First-principles data

Crystal & Space group & Theory & Remark & Result \\
\hline
chromium(III) sulfate (Cr$_2$(SO$_4$)$_3$) & No. 148 & r²SCAN+rVV10 & in its own antiferromagnetic order & M$_{tot}$ per f.u. 0.00 Bohr magnetons \\
intermetallic LaIr$_3$ & No. 166 & LAK & - & net moment 0.00 μB/formula unit \\
Cu$_7$HfTa$_7$TcN$_{16}$ & No. 12 & r2SCAN & - & net magnetic moment 0.00 μB/formula unit \\
Heusler MnCo2Sb & Fm-3m & WC & - & net moment per formula unit 5.78 μB \\
NiThN2 & P4/mmm & r2SCAN & - & magnetic moment 0.00 μB per formula unit \\
Fr2PoO3 & P21/c & r2SCAN & - & M$_{tot}$ per f.u. 0.00 Bohr magnetons \\
CrTaF$_6$ (chromium tantalum fluoride) & No. 139 & PBEsol & doubtful; other calculations of this phase find no net moment & magnetic moment per formula unit 4.58 μB \\
MgZr3Fe8 & R3m & r2SCAN & - & total spin moment 14.34 μB per formula unit \\